Computed values

Q: What does r2SCAN+rVV10 give for tricobalt tetraoxide (Co3O4) (space group Fd-3m)?
A: The density is 6.19 g cm⁻³, the E_compound − E_competing phases is -90 meV/atom and the cohesive energy (E_coh) is 5.18 eV atom⁻¹.
Measurements on it find a density of 6.07 g/cm³ (cubic, 298 K) and a cohesive energy of 3162 kJ/mol (298.15 K, atomisation enthalpy at 298 K).

Q: What does DFT (PBE) give for ScPt2Be (space group Pnma)?
A: The density is 12.43 g cm⁻³, the E_compound − E_competing phases is -22 meV/atom, the cohesive energy (E_coh) is 5.73 eV atom⁻¹ and the electronic density of states at the Fermi level N(E_F) is 0.51 per eV per atom.

Q: What does DFT (r2SCAN) give for InLaNi2 (space group Pmma)?
A: The density is 7.97 g cm⁻³, the cohesive energy (E_coh) is 4.33 eV atom⁻¹ and the electronic density of states at the Fermi level N(E_F) is 0.52 per eV per atom.

Task: estimate the DFT (PBE) result for Cs3NiCl5 (space group I4/mcm).
Answer: density 3.20 g cm⁻³, E_compound − E_competing phases 33 meV/atom and cohesive energy (E_coh) 3.12 eV atom⁻¹

Q: What does DFT (r2SCAN) give for AgKS (space group Cmcm)?
A: The density is 3.71 g cm⁻³, the E_compound − E_competing phases is 11 meV/atom and the cohesive energy (E_coh) is 3.02 eV atom⁻¹.

Q: What does DFT (r2SCAN) give for NbTi5 (space group P-62m)?
A: The density is 5.34 g cm⁻³, the E_compound − E_competing phases is 35 meV/atom, the cohesive energy (E_coh) is 4.94 eV atom⁻¹ and the electronic density of states at the Fermi level N(E_F) is 1.23 per eV per atom.

Task: estimate the DFT (r2SCAN) result for NaFe2O2N (space group Cmc21).
Answer: density 3.90 g cm⁻³ and cohesive energy (E_coh) 4.62 eV atom⁻¹

Q: What does DFT (r2SCAN) give for β-yttrium trifluoride?
A: The density is 5.06 g cm⁻³, the E_compound − E_competing phases is -1051 meV/atom and the cohesive energy (E_coh) is 6.18 eV atom⁻¹.
In experiments on YF3 (Pnma), the density is 5.069 g/cm³ (orthorhombic YF3 type, X-ray density, X-ray diffraction) and the cohesive energy is 6.14 eV per atom (heats of formation).